According to r2SCAN+rVV10, KYbAsS₄ (space group P2₁/m, monoclinic) has a K 3p PDOS per atom integrated over occupied states of 6.0, a mean energy of the filled potassium 3p states measured from the valence band edge of -15.01 eV, an Yb 5d PDOS per atom integrated over occupied states of 1.5, an Yb 4f PDOS per atom integrated over occupied states of 13.7, a mean energy of the filled ytterbium 4f states measured from the valence band edge of -0.39 eV and an As 4s PDOS per atom integrated over occupied states of 0.6.

At the r2SCAN+U level, PaPuO₄ (space group I4₁/amd, tetragonal) shows a Pu 5f PDOS per atom integrated over occupied states of 5.2, a mean energy of the filled plutonium 5f states measured from the valence band edge of -0.80 eV, an O 2p PDOS per atom integrated over occupied states of 4.6 and a mean energy of the filled oxygen 2p states measured from the valence band edge of -4.54 eV.

At the r2SCAN+rVV10 level, C₁₈H₃₄MgN₄O₁₄ (space group P-1, triclinic) shows a N 2p PDOS per atom integrated over occupied states of 3.8, a mean energy of the filled nitrogen 2p states measured from the valence band edge of -5.88 eV, a H 1s PDOS per atom integrated over occupied states of 0.5, a mean energy of the filled hydrogen 1s states measured from the valence band edge of -6.35 eV, a C 2p PDOS per atom integrated over occupied states of 2.6 and a mean energy of the filled carbon 2p states measured from the valence band edge of -5.28 eV.

According to r2SCAN+U+rVV10, C₂H₇Cl₂MnNO₂ (space group C2/c, monoclinic) has a N 2p PDOS per atom integrated over occupied states of 4.2, a mean energy of the filled nitrogen 2p states measured from the valence band edge of -8.16 eV, a H 1s PDOS per atom integrated over occupied states of 0.5, a mean energy of the filled hydrogen 1s states measured from the valence band edge of -6.81 eV, a Mn 3d PDOS per atom integrated over occupied states of 5.2 and a mean energy of the filled manganese 3d states measured from the valence band edge of -2.53 eV.

According to r2SCAN meta-GGA, AgGa₂Al₅ (space group I4/mmm, tetragonal) has an Al 3p PDOS per atom integrated over occupied states of 2.0 and a barycentre of the filled part of the Al 3p band referenced to the Fermi energy of -4.70 eV.

At the r2SCAN+U level, Cs2InCrF6 (space group Fm-3m) shows a Cr 3d PDOS per atom integrated over occupied states of 3.9, a mean energy of the filled chromium 3d states measured from the valence band edge of -2.28 eV, a F 2p PDOS per atom integrated over occupied states of 5.7 and a mean energy of the filled fluorine 2p states measured from the valence band edge of -3.85 eV.

At the r2SCAN meta-GGA level, La₃ZnAl (space group Cmcm, orthorhombic) shows a La 5d PDOS per atom integrated over occupied states of 2.4, a barycentre of the filled part of the La 5d band referenced to the Fermi energy of -1.42 eV, a La 4f PDOS per atom integrated over occupied states of 0.1, a barycentre of the filled part of the La 4f band referenced to the Fermi energy of -0.83 eV, a Zn 3d PDOS per atom integrated over occupied states of 9.9 and a barycentre of the filled part of the Zn 3d band referenced to the Fermi energy of -7.20 eV.

At the r2SCAN meta-GGA level, Ba₂TaOS₃ (space group Immm, orthorhombic) shows a Ba 5p PDOS per atom integrated over occupied states of 6.0, a barycentre of the filled part of the Ba 5p band referenced to the Fermi energy of -13.77 eV, a Ta 5d PDOS per atom integrated over occupied states of 3.1, a barycentre of the filled part of the Ta 5d band referenced to the Fermi energy of -4.28 eV, an O 2p PDOS per atom integrated over occupied states of 4.9 and a barycentre of the filled part of the O 2p band referenced to the Fermi energy of -5.40 eV.

According to r2SCAN+U+rVV10, (NH4)2FeF5·H2O (space group Pbcn) has a N 2p PDOS per atom integrated over occupied states of 4.2, a mean energy of the filled nitrogen 2p states measured from the valence band edge of -6.07 eV, a H 1s PDOS per atom integrated over occupied states of 0.4, a mean energy of the filled hydrogen 1s states measured from the valence band edge of -6.25 eV, a Fe 3d PDOS per atom integrated over occupied states of 5.5 and a mean energy of the filled iron 3d states measured from the valence band edge of -4.99 eV.

According to r2SCAN+rVV10, C₁₄H₁₀O₂N₂Br₂ (space group P-1, triclinic) has a C 2p PDOS per atom integrated over occupied states of 2.7, a mean energy of the filled carbon 2p states measured from the valence band edge of -5.49 eV, a H 1s PDOS per atom integrated over occupied states of 0.6, a mean energy of the filled hydrogen 1s states measured from the valence band edge of -6.70 eV, an O 2p PDOS per atom integrated over occupied states of 4.6 and a mean energy of the filled oxygen 2p states measured from the valence band edge of -5.29 eV.

At the r2SCAN meta-GGA level, Nb₆ZnIn (space group Cmmm, orthorhombic) shows an In 5p PDOS per atom integrated over occupied states of 2.4 and a barycentre of the filled part of the In 5p band referenced to the Fermi energy of -2.61 eV.

According to r2SCAN+rVV10, TlTbTe₂ (space group R-3m, rhombohedral) has a Tl 6s PDOS per atom integrated over occupied states of 1.9, a mean energy of the filled thallium 6s states measured from the valence band edge of -5.46 eV, a Tl 6p PDOS per atom integrated over occupied states of 1.0, a Tb 5d PDOS per atom integrated over occupied states of 1.9, a Te 5s PDOS per atom integrated over occupied states of 1.7 and a mean energy of the filled tellurium 5s states measured from the valence band edge of -11.29 eV.

According to r2SCAN meta-GGA, Sc3RhPt3 (space group R-3) has a Sc 3d PDOS per atom integrated over occupied states of 1.8, a barycentre of the filled part of the Sc 3d band referenced to the Fermi energy of -2.91 eV, a Rh 4d PDOS per atom integrated over occupied states of 8.5, a barycentre of the filled part of the Rh 4d band referenced to the Fermi energy of -2.36 eV, a Pt 5d PDOS per atom integrated over occupied states of 9.0 and a barycentre of the filled part of the Pt 5d band referenced to the Fermi energy of -3.57 eV.

According to r2SCAN meta-GGA, Sr2AgGaF8 (space group C2/m) has an Ag 4d PDOS per atom integrated over occupied states of 9.8, a mean energy of the filled silver 4d states measured from the valence band edge of -1.31 eV, a Ga 4s PDOS per atom integrated over occupied states of 0.4, a mean energy of the filled gallium 4s states measured from the valence band edge of -7.08 eV, a Ga 4p PDOS per atom integrated over occupied states of 0.5 and a mean energy of the filled gallium 4p states measured from the valence band edge of -5.21 eV.

At the r2SCAN+rVV10 level, La2PbSb (space group Cmcm) shows a La 5d PDOS per atom integrated over occupied states of 2.1, a La 4f PDOS per atom integrated over occupied states of 0.1, a barycentre of the filled part of the La 4f band referenced to the Fermi energy of -1.49 eV, a Pb 6s PDOS per atom integrated over occupied states of 1.5, a barycentre of the filled part of the Pb 6s band referenced to the Fermi energy of -8.45 eV and a Pb 6p PDOS per atom integrated over occupied states of 2.7.

According to r2SCAN meta-GGA, Ta₂Nb₃ (space group Fmmm, orthorhombic) has a Ta 5d PDOS per atom integrated over occupied states of 4.0, a barycentre of the filled part of the Ta 5d band referenced to the Fermi energy of -1.71 eV, a Nb 4d PDOS per atom integrated over occupied states of 4.3 and a barycentre of the filled part of the Nb 4d band referenced to the Fermi energy of -1.64 eV.

At the r2SCAN+rVV10 level, Y₄SnAsSe₂ (space group P2/m, monoclinic) shows an Y 4d PDOS per atom integrated over occupied states of 2.0, a Sn 5s PDOS per atom integrated over occupied states of 1.3, a barycentre of the filled part of the Sn 5s band referenced to the Fermi energy of -7.58 eV, a Sn 5p PDOS per atom integrated over occupied states of 3.2, a barycentre of the filled part of the Sn 5p band referenced to the Fermi energy of -1.85 eV and an As 4s PDOS per atom integrated over occupied states of 1.5.

According to r2SCAN meta-GGA, Ba6NiAu3 (space group P21/c) has a Ba 5p PDOS per atom integrated over occupied states of 6.0, a barycentre of the filled part of the Ba 5p band referenced to the Fermi energy of -14.29 eV, a Ni 3d PDOS per atom integrated over occupied states of 9.2, a barycentre of the filled part of the Ni 3d band referenced to the Fermi energy of -1.44 eV, an Au 5d PDOS per atom integrated over occupied states of 9.9 and a barycentre of the filled part of the Au 5d band referenced to the Fermi energy of -4.58 eV.

According to r2SCAN meta-GGA, Y₃Mg₃PtCuGa (space group P-6, hexagonal) has an Y 4d PDOS per atom integrated over occupied states of 2.2, a barycentre of the filled part of the Y 4d band referenced to the Fermi energy of -1.89 eV, a Pt 5d PDOS per atom integrated over occupied states of 9.1, a barycentre of the filled part of the Pt 5d band referenced to the Fermi energy of -3.54 eV, a Cu 3d PDOS per atom integrated over occupied states of 9.8 and a barycentre of the filled part of the Cu 3d band referenced to the Fermi energy of -3.09 eV.

At the r2SCAN meta-GGA level, Er₅Ir₄Si₁₀ (space group P4/mbm, tetragonal) shows an Er 5d PDOS per atom integrated over occupied states of 2.3, a barycentre of the filled part of the Er 5d band referenced to the Fermi energy of -3.16 eV, an Ir 5d PDOS per atom integrated over occupied states of 8.1, a barycentre of the filled part of the Ir 5d band referenced to the Fermi energy of -3.67 eV, a Si 3p PDOS per atom integrated over occupied states of 2.8 and a barycentre of the filled part of the Si 3p band referenced to the Fermi energy of -3.64 eV.

At the r2SCAN meta-GGA level, Ba₃Pt₂Sn₄ (space group C2/m, monoclinic) shows a Ba 5p PDOS per atom integrated over occupied states of 6.0, a barycentre of the filled part of the Ba 5p band referenced to the Fermi energy of -13.95 eV, a Pt 5d PDOS per atom integrated over occupied states of 9.2, a barycentre of the filled part of the Pt 5d band referenced to the Fermi energy of -3.19 eV, a Sn 5s PDOS per atom integrated over occupied states of 1.6 and a barycentre of the filled part of the Sn 5s band referenced to the Fermi energy of -7.30 eV.

At the r2SCAN meta-GGA level, LaTiPt₂Zn (space group I-4m2, tetragonal) shows a Pt 5d PDOS per atom integrated over occupied states of 9.0, a barycentre of the filled part of the Pt 5d band referenced to the Fermi energy of -3.83 eV, a Zn 3d PDOS per atom integrated over occupied states of 10 and a barycentre of the filled part of the Zn 3d band referenced to the Fermi energy of -7.31 eV.

At the r2SCAN meta-GGA level, Fe₆IrGe (space group P4/mmm, tetragonal) shows a Fe 3d PDOS per atom integrated over occupied states of 6.7, a barycentre of the filled part of the Fe 3d band referenced to the Fermi energy of -2.86 eV, an Ir 5d PDOS per atom integrated over occupied states of 8.1, a barycentre of the filled part of the Ir 5d band referenced to the Fermi energy of -3.55 eV, a Ge 4s PDOS per atom integrated over occupied states of 1.5 and a barycentre of the filled part of the Ge 4s band referenced to the Fermi energy of -9.89 eV.

At the r2SCAN+rVV10 level, HgHI (space group C2, monoclinic) shows a Hg 5d PDOS per atom integrated over occupied states of 10, a mean energy of the filled mercury 5d states measured from the valence band edge of -5.76 eV, a H 1s PDOS per atom integrated over occupied states of 1.0, a mean energy of the filled hydrogen 1s states measured from the valence band edge of -4.62 eV, an I 5p PDOS per atom integrated over occupied states of 5.5 and a mean energy of the filled iodine 5p states measured from the valence band edge of -1.49 eV.

According to r2SCAN+rVV10, La₃FeSb (space group Pm-3m, cubic) has a Sb 5s PDOS per atom integrated over occupied states of 1.6, a barycentre of the filled part of the Sb 5s band referenced to the Fermi energy of -9.40 eV, a Sb 5p PDOS per atom integrated over occupied states of 3.8 and a barycentre of the filled part of the Sb 5p band referenced to the Fermi energy of -2.69 eV.

At the r2SCAN+rVV10 level, YZrBi (space group I4/mmm, tetragonal) shows a Bi 6p PDOS per atom integrated over occupied states of 3.7 and a barycentre of the filled part of the Bi 6p band referenced to the Fermi energy of -3.20 eV.

At the r2SCAN+rVV10 level, Sr₃SnSe₄ (space group Pmm2, orthorhombic) shows a Sn 5s PDOS per atom integrated over occupied states of 1.9, a mean energy of the filled tin 5s states measured from the valence band edge of -5.85 eV, a Sn 5p PDOS per atom integrated over occupied states of 1.8, a Se 4p PDOS per atom integrated over occupied states of 5.2 and a mean energy of the filled selenium 4p states measured from the valence band edge of -2.41 eV.

At the r2SCAN+U level, Rb₂MnV₂O₆Cl₂ (space group Iba2, orthorhombic) shows a Rb 4p PDOS per atom integrated over occupied states of 6.0, a mean energy of the filled rubidium 4p states measured from the valence band edge of -9.37 eV, a Mn 3d PDOS per atom integrated over occupied states of 5.1, a mean energy of the filled manganese 3d states measured from the valence band edge of -2.48 eV, a V 3d PDOS per atom integrated over occupied states of 2.9 and a mean energy of the filled vanadium 3d states measured from the valence band edge of -4.16 eV.

At the r2SCAN meta-GGA level, Sc₆Pd₅Ga (space group Cmmm, orthorhombic) shows a Ga 4p PDOS per atom integrated over occupied states of 2.8 and a barycentre of the filled part of the Ga 4p band referenced to the Fermi energy of -2.43 eV.

According to r2SCAN meta-GGA, CaCuF₄ (space group I4/mcm, tetragonal) has a Cu 3d PDOS per atom integrated over occupied states of 9.1, a mean energy of the filled copper 3d states measured from the valence band edge of -1.41 eV, a F 2p PDOS per atom integrated over occupied states of 5.7 and a mean energy of the filled fluorine 2p states measured from the valence band edge of -3.34 eV.

At the r2SCAN meta-GGA level, Zr₅TaRu₄ (space group P4/mmm, tetragonal) shows a Zr 4d PDOS per atom integrated over occupied states of 2.9, a barycentre of the filled part of the Zr 4d band referenced to the Fermi energy of -2.56 eV, a Ta 5d PDOS per atom integrated over occupied states of 4.0, a barycentre of the filled part of the Ta 5d band referenced to the Fermi energy of -1.53 eV, a Ru 4d PDOS per atom integrated over occupied states of 7.4 and a barycentre of the filled part of the Ru 4d band referenced to the Fermi energy of -2.67 eV.

According to r2SCAN meta-GGA, Y₂PdIn (space group P4/mmm, tetragonal) has an In 5p PDOS per atom integrated over occupied states of 2.3 and a barycentre of the filled part of the In 5p band referenced to the Fermi energy of -2.06 eV.